[DFT-r2SCAN] Rh₂GaSe₄ (space group Fd3̄m): unit cell volume = 1190 Å³, number of formula units Z = 8
[MACE-MPA-0 (machine-learned potential)] TaNbCo6 (space group P4/mmm): unit cell volume = 97.44 Å³, number of atoms in the cell = 8
[SevenNet-0+D3(BJ) (machine-learned potential)] MgMnTe2 (space group P-4m2): volume of the conventional unit cell (4 atoms) = 127.3 Å³
[DFT-PBE] SnFeEr (space group P6̄2m): unit-cell volume (Z = 3) = 182.0 Å³
[LAK] barium magnesium fluoride (space group Cmc2₁): unit cell volume = 347.5 Å³, number of atoms in the cell = 24
[rVV10] alpha-calcium: cell volume V (4 atoms) = 162.2 Å³
[DFT-PBEsol] VNb₃ (space group Fm3̄m): conventional cell volume (Z = 4) = 262.6 Å³
[r2SCAN+rVV10] MnCr22VO72 (space group Pm): unit-cell volume = 1315 Å³, number of atoms in the cell = 96, volume per atom = 13.70 Å³
[DFT (LDA)] SnZr₂ (space group I4/mmm): volume of the unit cell (6 atoms) = 126.2 Å³
[DFT-PBEsol] Au₃Zr₂ (space group P4/nmm): cell volume V (Z = 2) = 187.0 Å³, volume per atom = 18.70 Å³
[PET-OMat-S (machine-learned potential)] Ca2Pb3SnSb2 (space group P-4m2): volume of the unit cell (8 atoms) = 234.8 Å³
[r2SCAN+rVV10] BaAg2GeSe2S2 (space group Fmm2): unit-cell volume = 790.7 Å³, number of formula units Z = 4
[DFT-r2SCAN] AlPt₃Mg₂ (space group P3̄m1): cell volume = 90.18 Å³, number of formula units Z = 1, volume per atom = 15.03 Å³
[r2SCAN+U] CrCo₁₅Ba₁₆O₄₈ (space group P1̄): conventional cell volume (Z = 1) = 1069 Å³, volume per atom = 13.36 Å³
[DFT-r2SCAN] Rh7Zn (space group Fm-3m): unit-cell volume = 437.1 Å³, number of atoms in the cell = 32, volume per atom = 13.66 Å³
[PET-OMAD-S (machine-learned potential)] Ni₆GeSi (space group P4/mmm): unit-cell volume = 85.09 Å³, number of formula units Z = 1
[DFT-r2SCAN] Ca2Ag2Be15 (space group R-3m): volume of the unit cell (hexagonal axes, Z = 3) = 654.9 Å³, volume per atom = 11.49 Å³
[DFT-r2SCAN] ilmenite-type sodium bismuthate: unit cell volume (hexagonal axes) = 429.9 Å³, number of atoms in the cell = 30, volume per atom = 14.33 Å³
[DFT-r2SCAN] InMgBaGe₂ (space group I4̄m2): conventional cell volume (10 atoms) = 255.9 Å³
[vdW-DF3-opt2] Al₂Au₄TiSc (space group P4/mmm): unit cell volume = 135.9 Å³, number of formula units Z = 1
[DFT-HSE06] Mg3Hg3Se2S4 (space group Cm): unit-cell volume (Z = 2) = 611.0 Å³
[SevenNet-l3i5 (machine-learned potential)] CdPd (space group P4/mmm): conventional cell volume = 35.24 Å³, number of atoms in the cell = 2, volume per atom = 17.62 Å³
[r2SCAN+U] weberite-type Ag2NiCrF7 (space group Imma): unit cell volume = 573.3 Å³, number of atoms in the cell = 44
[SCAN+rVV10] Ti₂Hf₄SiGe₃ (space group Amm2): unit cell volume = 345.5 Å³, number of atoms in the cell = 20
[PBE+U] K2CoNiF6 (space group Fm-3m): unit cell volume (Z = 4) = 547.2 Å³
[DFT-r2SCAN] CdMgAs₄ (space group F222): cell volume = 4168 Å³, number of formula units Z = 28
[DFT-PBE] WZrO₂ (space group P6̄): unit cell volume (Z = 3) = 145.3 Å³
[r2SCAN+rVV10] PdSrF₆ (space group R3̄m): volume of the unit cell (hexagonal axes) = 307.7 Å³, number of formula units Z = 3
[DFT-r2SCAN] HfMnCo2 (space group Fm-3m): cell volume V (16 atoms) = 220.3 Å³
[DFT-r2SCAN] BiCuAg (space group I4mm): unit cell volume = 119.8 Å³, number of formula units Z = 2, volume per atom = 19.97 Å³
[DFT-r2SCAN] CoZn (space group R-3m): unit cell volume (hexagonal axes) = 72.48 Å³, number of formula units Z = 3
[DFT-HSE06] RuB2-type osmium diboride: volume of the unit cell (6 atoms) = 54.18 Å³, volume per atom = 9.030 Å³